Q: What does r2SCAN+rVV10 give for the (10-11) surface plane of Tl2SnAs2S6 [P-3] (top layer S, then Tl)?
A: The specific surface energy is 0.42 J/m2.

Task: estimate the SevenNet-l3i5 (machine-learned potential) result for the (100) surface plane of Ba3LaO4 [I4/mmm] (film 13.4 angstroms in thickness).
Answer: specific surface energy 0.02 J/m2

Q: What does SevenNet-0 (machine-learned potential) give for the (110) surface plane of Nb5Mo4Fe [P4/mmm] (film 9.0 angstroms in thickness)?
A: The specific surface energy is 2.36 J/m2.

Task: estimate the r²SCAN result for the (310) surface plane of Ta3Ga2 [P4/mbm].
Answer: specific surface energy 2.61 J/m2

Task: estimate the r²SCAN result for the (100) surface plane of Mg11BeSi12As24 [P1] (remark: may be polar).
Answer: specific surface energy 0.90 J/m2

Q: What does r2SCAN+rVV10 give for the (100) surface plane of defect chalcopyrite cadmium indium telluride?
A: The specific surface energy is 0.50 J/m2.

Task: estimate the r²SCAN result for the (010) surface of GdNiGe3 [Cmmm] (ending in 2 Ge over Ni).
Answer: specific surface energy 1.64 J/m2

Q: What does r²SCAN give for the (11-21) surface plane of titanium digermanide [P6_222] (top layer TiGe2, then TiGe2 and TiGe2)?
A: The specific surface energy is 1.35 J/m2.

Q: What does r²SCAN give for the (001) surface plane of Ba2InSn [P2_1/m] (top layer Ba, then In)?
A: The specific surface energy is 0.58 J/m2.

Q: What does r2SCAN+rVV10 give for the (001) surface plane of CaBiO3 [P2_1/c] (remark: may be polar)?
A: The specific surface energy is 1.02 J/m2.

Q: What does r²SCAN give for the (01-13) surface plane of TiV2O3 [P-3m1]?
A: The specific surface energy is 1.32 J/m2.

Task: estimate the r²SCAN result for the (101) surface of MgCrIrS4 [Imma].
Answer: specific surface energy 1.08 J/m2

Q: What does PBEsol give for the (100) surface of Au2AgIn2 [Pmmn] (9.2 Å film)?
A: The specific surface energy is 0.79 J/m2.

Task: estimate the r2SCAN+SOC result for the (010) surface plane of Ta3W2Mo3 [Immm] (film 6.7 angstroms in thickness) (remark: doubtful: it includes the strain energy of another functional's geometry).
Answer: specific surface energy 3.22 J/m2

Task: estimate the r²SCAN result for the (100) surface plane of MgPdAu6 [I4/mmm] (film 4.0 angstroms in thickness).
Answer: specific surface energy 1.20 J/m2

Q: What does r²SCAN give for the (10-1) surface of FeRuO4 [P21/c] (ending in 2 O over FeRu)?
A: The specific surface energy is 1.20 J/m2.

Task: estimate the r²SCAN result for the (101) surface of TaSiAs [P4/nmm] (ending in As over Si).
Answer: specific surface energy 1.93 J/m2

Q: What does r²SCAN give for the (110) surface plane of Pd8Te [I4/mmm]?
A: The specific surface energy is 1.34 J/m2.

Task: estimate the r2SCAN+rVV10 result for the (111) surface of ZnAs [Pbca].
Answer: specific surface energy 0.70 J/m2

Task: estimate the PBEsol result for the (110) surface of Cu7Al3 [C2/m] (3.6 Å film) (remark: doubtful: the cells may differ in a second way, such as a distortion that only some of them made, so their differences needn't come from the stated change).
Answer: specific surface energy 1.67 J/m2

Task: estimate the r²SCAN result for the (010) surface plane of Ca3Ga5 [Cmcm] (top layer 2 Ca, then 2 Ga).
Answer: specific surface energy 0.70 J/m2

Q: What does r²SCAN give for the (10-14) surface of La2Pd3Si [R-3m] (remark: perhaps lowered by a distortion)?
A: The specific surface energy is 0.94 J/m2.

Q: What does r2SCAN+rVV10 give for the (11-20) surface of ZrNb5 [P-3m1]?
A: The specific surface energy is 2.31 J/m2.

Q: What does SOGGA give for the (101) surface plane of NbAu4 [I4/mmm] (film 11.4 angstroms in thickness) (remark: doubtful: it includes the strain energy of another functional's geometry)?
A: The specific surface energy is 1.79 J/m2.